Simulation summary

At the vdW-DF-cx level, rhombohedral Al6P5As (space group R3, no. 146) shows a volume of the unit cell (hexagonal axes) of 769.2 Å³ and a number of formula units Z of 3.
At the PET-MAD-S 1.6 (machine-learned potential) level, Mg3Pd4Al (space group I4/mmm) shows a unit cell volume of 244.6 Å³ and a number of formula units Z of 2.
At the PBEsol+D3(BJ) level, tetragonal Ca2ZnP2 (space group I4/mmm, no. 139) shows a cell volume of 239.7 Å³, a number of atoms in the cell of 10 and a volume per atom of 23.97 Å³.
At the rVV10 level, CS2 (space group Cmce) shows a cell volume of 297.3 Å³ and a number of atoms in the cell of 12.
At the r2SCAN+U level, CaCo(CO3)2 (space group R-3) shows a unit cell volume (hexagonal axes, 30 atoms) of 321.9 Å³ and a volume per atom of 10.73 Å³.
At the r2SCAN level, HgIn2S4 thiospinel shows a unit cell volume (Z = 8) of 1310 Å³.
At the MACE-MPA-0+D3(BJ) (machine-learned potential) level, orthorhombic Ba2ScTaO6 (space group Pmm2, no. 25) shows a cell volume V (Z = 1) of 142.6 Å³ and a volume per atom of 14.26 Å³.
At the r2SCAN level, hexagonal BaAu4In6 (space group P-6m2, no. 187) shows a unit-cell volume (Z = 1) of 258.6 Å³ and a volume per atom of 23.51 Å³.
According to LDA, hexagonal NiGeN2 (space group P6_3/mmc, no. 194) has a cell volume V (8 atoms) of 79.35 Å³.
At the PET-OMAD-S (machine-learned potential) level, defect chalcopyrite HgIn2Te4 (space group I-4) shows a unit cell volume (14 atoms) of 480.6 Å³.
At the r2SCAN+D3 level, Ti4O7 (space group P-1) shows a cell volume V of 229.9 Å³, a number of atoms in the cell of 22 and a volume per atom of 10.45 Å³.
According to r2SCAN-L, chalcopyrite AgAlS2 (space group I-42d, no. 122) has a volume of the unit cell of 340.5 Å³ and a number of formula units Z of 4.